First-principles data

- ordered BaAl0.5Ga1.5Se4 (Pm): r2SCAN Ga–neighbour distance averaged over the 4 closest atoms 2.424 Å, Al–neighbour distance averaged over the 4 closest atoms 2.406 Å